First-principles data

r2SCAN+U run on Zn2Ni3O8 (space group C2/m), at 300 K finished: cubic anharmonic force as a percentage of the harmonic force at classical thermal displacements = 13, four-phonon share of heat-carrying phonon scattering in per cent = 6, percentage contribution of tunneling to thermal conductivity = 2
r2SCAN+rVV10 run on tetragonal Cu₂MgGeTe₄ (space group I-42m, No. 121), T = 300 K finished: cubic anharmonic force as a percentage of the harmonic force at classical thermal displacements = 21, four-phonon share of heat-carrying phonon scattering in per cent = 18, percentage contribution of tunneling to thermal conductivity = 1
DFT (r2SCAN) run on monoclinic RbZn(HSeO₃)₂Cl (space group P2/c, No. 13), T = 300 K finished: cubic anharmonic force as a percentage of the harmonic force at classical thermal displacements = 17
r2SCAN+rVV10 run on defect chalcopyrite CdGa2Te4 (space group I-4), at 300 K finished: cubic anharmonic force as a percentage of the harmonic force at classical thermal displacements = 19, four-phonon share of heat-carrying phonon scattering in per cent = 10, percentage contribution of tunneling to thermal conductivity = 1
DFT (r2SCAN) run on L12 FePt₃, T = 600 K finished: cubic anharmonic force as a percentage of the harmonic force at classical thermal displacements = 23, four-phonon share of heat-carrying phonon scattering in per cent = 12, percentage contribution of tunneling to thermal conductivity = 7
DFT (r2SCAN) run on Cd2OS (space group I-42d), at 300 K finished: cubic anharmonic force as a percentage of the harmonic force at classical thermal displacements = 25, four-phonon share of heat-carrying phonon scattering in per cent = 20, percentage contribution of tunneling to thermal conductivity = 2
DFT (r2SCAN) run on monoclinic LiMoO₂(PO₄) (space group P2₁/c, No. 14), T = 300 K finished: cubic anharmonic force as a percentage of the harmonic force at classical thermal displacements = 14, four-phonon share of heat-carrying phonon scattering in per cent = 17, percentage contribution of tunneling to thermal conductivity = 36
DFT (r2SCAN) run on trigonal CaPtGeO₆ (space group P-31c, No. 163), T = 300 K finished: cubic anharmonic force as a percentage of the harmonic force at classical thermal displacements = 14, four-phonon share of heat-carrying phonon scattering in per cent = 4, percentage contribution of tunneling to thermal conductivity = 2
DFT (r2SCAN) run on orthorhombic K₂CdSn (space group Cmcm, No. 63), T = 300 K finished: cubic anharmonic force as a percentage of the harmonic force at classical thermal displacements = 26, four-phonon share of heat-carrying phonon scattering in per cent = 11, percentage contribution of tunneling to thermal conductivity = 10
DFT (r2SCAN) run on hexagonal RbSnIO₆ (space group P6₃22, No. 182), T = 300 K finished: cubic anharmonic force as a percentage of the harmonic force at classical thermal displacements = 13, four-phonon share of heat-carrying phonon scattering in per cent = 9, percentage contribution of tunneling to thermal conductivity = 3
r2SCAN+rVV10 run on monoclinic MnNb₂S₆ (space group C2/m, No. 12), T = 300 K finished: cubic anharmonic force as a percentage of the harmonic force at classical thermal displacements = 15, four-phonon share of heat-carrying phonon scattering in per cent = 4, percentage contribution of tunneling to thermal conductivity = 1
DFT (r2SCAN) run on hexagonal V₃AsTe₃ (space group P6₃/m, No. 176), T = 300 K finished: cubic anharmonic force as a percentage of the harmonic force at classical thermal displacements = 18, four-phonon share of heat-carrying phonon scattering in per cent = 3, percentage contribution of tunneling to thermal conductivity = 3
DFT (r2SCAN) run on cubic TiCr₂ (space group Fd-3m, No. 227), T = 600 K finished: cubic anharmonic force as a percentage of the harmonic force at classical thermal displacements = 10, four-phonon share of heat-carrying phonon scattering in per cent = 14, percentage contribution of tunneling to thermal conductivity = 1
DFT (r2SCAN) run on trigonal BiGeSbO₆ (space group P312, No. 149), T = 600 K finished: cubic anharmonic force as a percentage of the harmonic force at classical thermal displacements = 19, four-phonon share of heat-carrying phonon scattering in per cent = 14, percentage contribution of tunneling to thermal conductivity = 15
DFT (r2SCAN) run on tetragonal ZnAs₂O₄ (space group P4₂/mbc, No. 135), T = 600 K finished: cubic anharmonic force as a percentage of the harmonic force at classical thermal displacements = 22, four-phonon share of heat-carrying phonon scattering in per cent = 28, percentage contribution of tunneling to thermal conductivity = 32
DFT (r2SCAN) run on CdGeO3 perovskite (space group Pnma), at 600 K finished: cubic anharmonic force as a percentage of the harmonic force at classical thermal displacements = 20, four-phonon share of heat-carrying phonon scattering in per cent = 13, percentage contribution of tunneling to thermal conductivity = 24
DFT (r2SCAN) run on monoclinic CaNbF₇ (space group P2₁/m, No. 11), T = 300 K finished: cubic anharmonic force as a percentage of the harmonic force at classical thermal displacements = 15, four-phonon share of heat-carrying phonon scattering in per cent = 16, percentage contribution of tunneling to thermal conductivity = 39
DFT (r2SCAN) run on monoclinic TmP₅ (space group P2₁/m, No. 11), T = 300 K finished: cubic anharmonic force as a percentage of the harmonic force at classical thermal displacements = 16, four-phonon share of heat-carrying phonon scattering in per cent = 3, percentage contribution of tunneling to thermal conductivity = 1
DFT (r2SCAN) run on BaVO2(PO4) (space group P21/c), at 300 K finished: cubic anharmonic force as a percentage of the harmonic force at classical thermal displacements = 14, four-phonon share of heat-carrying phonon scattering in per cent = 14, percentage contribution of tunneling to thermal conductivity = 17
DFT (r2SCAN) run on monoclinic Ac₂(CN₂)S₂ (space group C2/m, No. 12), T = 300 K finished: cubic anharmonic force as a percentage of the harmonic force at classical thermal displacements = 16, four-phonon share of heat-carrying phonon scattering in per cent = 6, percentage contribution of tunneling to thermal conductivity = 2
DFT (r2SCAN) run on orthorhombic Mg₂CrN₃ (space group Cmc2₁, No. 36), T = 600 K finished: cubic anharmonic force as a percentage of the harmonic force at classical thermal displacements = 22, four-phonon share of heat-carrying phonon scattering in per cent = 13, percentage contribution of tunneling to thermal conductivity = 5
DFT (r2SCAN) run on Gd3MgAlS7 (space group P63), at 300 K finished: cubic anharmonic force as a percentage of the harmonic force at classical thermal displacements = 17, four-phonon share of heat-carrying phonon scattering in per cent = 5, percentage contribution of tunneling to thermal conductivity = 11
r2SCAN+U run on rhombohedral Ni₂FeNbO₆ (space group R3, No. 146), T = 600 K finished: cubic anharmonic force as a percentage of the harmonic force at classical thermal displacements = 22, four-phonon share of heat-carrying phonon scattering in per cent = 9, percentage contribution of tunneling to thermal conductivity = 16
DFT (r2SCAN) run on Cu2MgSiSe3S (space group Cm), at 600 K finished: cubic anharmonic force as a percentage of the harmonic force at classical thermal displacements = 29, four-phonon share of heat-carrying phonon scattering in per cent = 23, percentage contribution of tunneling to thermal conductivity = 8